First-principles data

compound & symmetry & system & functional & remark & result \\
\hline
Ba$_{2}$InAlO$_{5}$ (barium indium aluminum oxide) & #194 & holes & r2SCAN + spin-orbit coupling & - & highest power factor over relaxation time (300 K) 18 ×10¹⁰ W/(m K² s); highest power factor over relaxation time (600 K) 31 ×10¹⁰ W/(m K² s); highest power factor over relaxation time (900 K) 35 ×10¹⁰ W/(m K² s) \\
HgCdTe$_{2}$ (mercury cadmium telluride) & #122 & holes & r2SCAN + spin-orbit coupling & The undoped crystal's own electrons and holes change the coefficient by 10 μV/K or more up to 10¹⁸ per cm³ at 300 K, up to 10¹⁹ at 600 K and up to 10¹⁹ at 900 K, and the second set's often at heavier doping and lower temperature too. Those values, of which some even have their sign reversed, hang on the gap, and on giving electrons and holes the same relaxation time. r2SCAN usually makes a gap too narrow. HSE06 gives these bands a gap of 0.48 eV & highest power factor over relaxation time (300 K) 4.8 ×10¹⁰ W/(m K² s); highest power factor over relaxation time (600 K) 14 ×10¹⁰ W/(m K² s); highest power factor over relaxation time (900 K) 29 ×10¹⁰ W/(m K² s) \\
Na$_{2}$PtH$_{4}$ (sodium platinum hydride) & #139 & conduction electrons & HSE06 + spin-orbit coupling & - & highest power factor over relaxation time (300 K) 3.2 ×10¹⁰ W/(m K² s); highest power factor over relaxation time (600 K) 9.1 ×10¹⁰ W/(m K² s); highest power factor over relaxation time (900 K) 17 ×10¹⁰ W/(m K² s) \\
Ag2CdSiSe4 & I-42m & electrons & HSE06 + spin-orbit coupling & - & highest power factor over relaxation time (300 K) 1.5 ×10¹⁰ W/(m K² s); highest power factor over relaxation time (600 K) 4.1 ×10¹⁰ W/(m K² s); highest power factor over relaxation time (900 K) 7.4 ×10¹⁰ W/(m K² s) \\
Na$_{6}$Ge$_{2}$S$_{7}$ & #15 & conduction electrons & r2SCAN + spin-orbit coupling & - & highest power factor over relaxation time (300 K) 2.4 ×10¹⁰ W/(m K² s); highest power factor over relaxation time (600 K) 4.5 ×10¹⁰ W/(m K² s) \\
TiSnO$_{4}$ (titanium tin oxide) & #119 & conduction electrons & r2SCAN + spin-orbit coupling & - & highest power factor over relaxation time (300 K) 11 ×10¹⁰ W/(m K² s); highest power factor over relaxation time (600 K) 21 ×10¹⁰ W/(m K² s); highest power factor over relaxation time (900 K) 30 ×10¹⁰ W/(m K² s) \\
monoclinic SnHgAg$_2$Te$_2$S$_2$ & C2, #5 & free holes & r2SCAN + spin-orbit coupling & The undoped crystal's own electrons and holes change the coefficient by 10 μV/K or more up to 10¹⁸ per cm³ at 300 K, up to 10¹⁹ at 600 K and up to 10²⁰ at 900 K, and the second set's often at heavier doping and lower temperature too. Those values, of which some even have their sign reversed, hang on the gap, and on giving electrons and holes the same relaxation time. r2SCAN usually makes a gap too narrow. HSE06 gives these bands a gap of 0.58 eV & highest power factor over relaxation time (with a coefficient of at least 100 microvolt per K, 300 K) 12 ×10¹⁰ W/(m K² s) \\
K2SiAs2 & Ibam & electrons & r2SCAN + spin-orbit coupling & - & highest power factor over relaxation time (300 K) 9.1 ×10¹⁰ W/(m K² s); highest power factor over relaxation time (600 K) 27 ×10¹⁰ W/(m K² s); highest power factor over relaxation time (900 K) 45 ×10¹⁰ W/(m K² s) \\
Ba$_{2}$CuO$_{2}$Br & #166 & conduction electrons & r2SCAN + spin-orbit coupling & - & highest power factor over relaxation time (300 K) 14 ×10¹⁰ W/(m K² s); highest power factor over relaxation time (600 K) 30 ×10¹⁰ W/(m K² s); highest power factor over relaxation time (900 K) 41 ×10¹⁰ W/(m K² s) \\
Bi2WO6 & C2/m & holes & HSE06 + spin-orbit coupling & - & highest power factor over relaxation time (300 K) 10 ×10¹⁰ W/(m K² s); highest power factor over relaxation time (600 K) 18 ×10¹⁰ W/(m K² s); highest power factor over relaxation time (900 K) 24 ×10¹⁰ W/(m K² s) \\
Ba2SnSbP & P21/m & electrons & r2SCAN + spin-orbit coupling & The undoped crystal's own electrons and holes change the coefficient by 10 μV/K or more up to 10¹⁸ per cm³ at 300 K, up to 10¹⁹ at 600 K and up to 10²⁰ at 900 K, and the second set's often at heavier doping and lower temperature too. Those values hang on the gap, and on giving electrons and holes the same relaxation time. r2SCAN usually makes a gap too narrow. HSE06 gives these bands a gap of 0.23 eV & highest power factor over relaxation time (with a coefficient of at least 100 microvolt per K, 300 K) 2.9 ×10¹⁰ W/(m K² s); highest power factor over relaxation time (with a coefficient of at least 100 microvolt per K, 600 K) 8.6 ×10¹⁰ W/(m K² s); highest power factor over relaxation time (with a coefficient of at least 100 microvolt per K, 900 K) 24 ×10¹⁰ W/(m K² s) \\
MgAl2S4 & Pnma & holes & r2SCAN + spin-orbit coupling & - & highest power factor over relaxation time (300 K) 18 ×10¹⁰ W/(m K² s); highest power factor over relaxation time (600 K) 37 ×10¹⁰ W/(m K² s); highest power factor over relaxation time (900 K) 46 ×10¹⁰ W/(m K² s) \\